{"formula": "film of P (010) (Cmce) on LuNbO₄ (110) (C2/c)", "xc": "r2SCAN+rVV10 with HSE06 band edges", "ΔEv (P relative to LuNbO₄) [eV]": 1.86, "ΔEc (P relative to LuNbO₄) [eV]": -2.95}
{"formula": "tetragonal VMoTaO₆", "sg": "#113", "case": "(100) facet, slab thickness = 4.8 Å", "xc": "GGA-PBEsol", "remark": "doubtful", "WF [eV]": 5.03}
{"formula": "orthorhombic TaCoRuIr", "sg": "#47", "xc": "r2SCAN meta-GGA", "magnitude of CQ(Co) [MHz]": 23.4, "highest nuclear quadrupole resonance frequency of cobalt [MHz]": 4.83, "electric field gradient Vzz at Ru [×10²¹ V/m²]": 4.03, "magnitude of CQ(Ru) [MHz]": 44.9, "highest nuclear quadrupole resonance frequency of ruthenium [MHz]": 13.2}
{"formula": "rhombohedral MgHf₂ZrRh₄", "sg": "#166", "xc": "r2SCAN meta-GGA", "hafnium 5d occupation number per atom": 2.9, "centre of gravity of the occupied Hf 5d states with respect to the Fermi energy [eV]": -3.29, "zirconium 4d occupation number per atom": 2.9, "centre of gravity of the occupied Zr 4d states with respect to the Fermi energy [eV]": -3.47, "rhodium 4d occupation number per atom": 8.4, "centre of gravity of the occupied Rh 4d states with respect to the Fermi energy [eV]": -3.29}
{"formula": "tetragonal TbAgSe₂", "sg": "#109", "xc": "r2SCAN meta-GGA", "effective mass of holes in the a–b plane [m_e]": 0.34, "hole eff. mass (c direction) [m_e]": 3.8}
{"formula": "Zn3(BO3)2", "sg": "P-1", "xc": "r2SCAN+rVV10", "magnetization M [Bohr magnetons per atom]": 0.00}
{"formula": "Ti (101̄0) (P6₃/mmc)/DyCl₃ (001) (Cmcm) stack", "xc": "r2SCAN+rVV10", "remark": "this method failed a lab check: work of separation", "work of interfacial separation [J m⁻²]": 1.00}
{"formula": "hexagonal AgNiIn₂", "sg": "#187", "xc": "RPA@r2SCAN", "E_f [eV/atom]": 0.04}
{"formula": "monoclinic VF₂Cl₂", "sg": "#13", "case": "under an applied pressure of 1.5 GPa", "xc": "rVV10", "magnetization M [Bohr magnetons per atom]": 0.20}
{"formula": "rhombohedral Cd₅S₂Se₂Te", "sg": "#160", "xc": "HSE06 hybrid DFT", "E_f [eV/atom]": -0.71}
{"formula": "monoclinic CsKAgBr₃", "sg": "#11", "xc": "r2SCAN+rVV10", "volume [Å^3/atom]": 36.7}
{"formula": "orthorhombic IrCuAl₂", "sg": "#67", "case": "(110) facet, IrCuAl₂-terminated, with IrCuAl₂ beneath", "xc": "r2SCAN meta-GGA", "half the trace of the surface stress tensor (tensile positive) [N/m]": 3.5}
{"formula": "orthorhombic Sc₈MnAl₂", "sg": "#71", "xc": "r2SCAN meta-GGA", "volume dependence of the magnetic moment, ∂ln m/∂ln V": 1.52, "bulk modulus −V(∂P/∂V) [GPa]": 60.6}
{"formula": "Sr2ScSbO6", "sg": "P21/c", "xc": "HSE06 hybrid DFT", "calculated smallest direct gap [eV]": 5.797}
{"formula": "SrSiO3", "sg": "P212121", "case": "(010) surface, ending in O over O", "xc": "r2SCAN meta-GGA", "Δz of surface O (positive away from the slab center) [Å]": -0.44}
{"formula": "Ba4AgCuO6", "sg": "Cmcm", "xc": "r2SCAN meta-GGA", "DOS effective mass md* of the conduction band [m_e]": 6.3, "conduction band effective density of states Nc at 300 K [cm⁻³]": 3.9e+20, "CB1–CB2 separation [eV]": 0.00, "mh [m_e]": 1.6, "effective hole mass for density of states calculations [m_e]": 2.3, "effective density of states for holes at T = 300 K [cm⁻³]": 8.7e+19}
{"formula": "tetragonal CdSiAs₂ (cadmium silicon arsenide)", "sg": "#115", "xc": "PET-OMAD-S (machine-learned potential)", "lowest Γ-point phonon frequency excluding acoustic modes (imaginary reported as negative) [cm-1]": 59.97, "lattice thermal conductivity at 300 K, averaged over x, y and z [W m-1 K-1]": 8.814, "lattice contribution to the thermal conductivity normal to the c axis at 300 K [W m-1 K-1]": 9.709, "lattice thermal conductivity in the c direction at 300 K [W m-1 K-1]": 7.023, "mean phonon thermal conductivity κph at 300 K, excluding phonon-isotope scattering [W m-1 K-1]": 9.013}
{"formula": "Na3Mn2ThSe6", "sg": "C2/m", "xc": "r2SCAN meta-GGA", "E_f [eV/atom]": -1.35}
{"formula": "orthorhombic MoFeSi", "sg": "#62", "xc": "r2SCAN meta-GGA", "partial DOS of Mo 4d states at EF per eV and Mo atom": 0.75, "partial DOS of Fe 3d states at EF per eV and Fe atom": 0.64, "partial DOS of Si 3p states at EF per eV and Si atom": 0.090}
{"formula": "cubic perovskite barium tin oxide", "case": "interstitial H atom (Hᵢ), in the growth regime where the defect forms most readily", "xc": "r2SCAN with HSE06 band edges", "defect formation energy ΔHD,q (q = +1, EF = EV) [eV]": -1.33}
{"formula": "YPd₃ (110) (Pm3̄m)/ScPt (110) (Pm3̄m) stack", "xc": "r2SCAN+rVV10", "work of interfacial separation [J m⁻²]": 3.37, "minimum interfacial distance [Å]": 2.49, "work function of YPd₃ minus that of ScPt [eV]": 0.748}
{"formula": "monoclinic C₅H₂N₂O₆U", "sg": "#15", "xc": "r2SCAN+rVV10", "electric field gradient Vzz at U [×10²¹ V/m²]": 106, "ηQ(U)": 0.18}
{"formula": "orthorhombic Sr₃Rh₂Ga₉", "sg": "#71", "xc": "r2SCAN meta-GGA", "bandwidth of hyperbolic dispersion [eV]": 0.00, "mean imaginary part of the interband dielectric function from 800 to 2500 nm": 36}
{"formula": "FePt4PdSb", "sg": "P4/mmm", "xc": "r2SCAN meta-GGA", "E_f [eV/atom]": -0.32}
{"formula": "monoclinic CrAg₅", "sg": "#12", "xc": "DFT-LDA", "mean density of states in a window of roughly ±0.4 eV centred on EF [states/eV per atom]": 0.416, "largest on-site spin moment [Bohr magnetons]": 3.645}
{"formula": "junction between Al₀.₅₆₂₅Ga₀.₄₃₇₅As₀.₆₈₇₅P₀.₃₁₂₅ and Ge, strained to Ge (110)", "xc": "HSE06 + spin-orbit coupling", "ΔEv (Al₀.₅₆₂₅Ga₀.₄₃₇₅As₀.₆₈₇₅P₀.₃₁₂₅ relative to Ge) [eV]": -1.044, "calculated bandgap of Al₀.₅₆₂₅Ga₀.₄₃₇₅As₀.₆₈₇₅P₀.₃₁₂₅ [eV]": 1.967, "calculated bandgap of Ge [eV]": 0.716}
{"formula": "monoclinic BaCuInF₇", "sg": "#15", "case": "neutral vacant Ba site (VBa), Ba-rich", "xc": "r2SCAN meta-GGA", "defect formation enthalpy ΔHf [eV]": 12.35}
{"formula": "amorphous Ge₃₁Sb₂₂Se₄₇ (at.%)", "xc": "r2SCAN+rVV10", "remark": "a learned potential made the glass", "optical dielectric constant": 14.0, "relative permittivity εr (static)": 26.1}
{"formula": "hexagonal Ga₅O₇(OH)", "sg": "#186", "case": "holes", "xc": "r2SCAN + spin-orbit coupling", "maximum S²σ/τ at 300 K [×10¹⁰ W/(m K² s)]": 12, "maximum S²σ/τ at 600 K [×10¹⁰ W/(m K² s)]": 16, "maximum S²σ/τ at 900 K [×10¹⁰ W/(m K² s)]": 16}
{"formula": "MoNi3As3", "sg": "Pmm2", "xc": "r2SCAN+rVV10", "ρ [g/cm³]": 8.52, "decomposition energy ΔEd (compound minus competing phases) [meV per atom]": 43, "density of states at the Fermi level [per eV per atom]": 0.47}
{"formula": "HfNbSi2P2", "sg": "P4mm", "xc": "r2SCAN meta-GGA", "partial DOS of Hf 5d states at EF per eV and Hf atom": 0.31, "partial DOS of Nb 4d states at EF per eV and Nb atom": 0.39, "partial DOS of Si 3p states at EF per eV and Si atom": 0.11, "partial DOS of P 3p states at EF per eV and P atom": 0.17}
{"formula": "trigonal KAsTeO₆", "sg": "#149", "xc": "r2SCAN meta-GGA", "ρ [g/cm³]": 4.25, "decomposition energy ΔEd (compound minus competing phases) [meV per atom]": -67, "E_coh [eV/atom]": 3.97}